crystal	space group	theory	local spin moment on Cu [Bohr magnetons]
Sr<sub>2</sub>CuO<sub>2</sub>Br<sub>2</sub>	I4/mmm	r²SCANh	0.62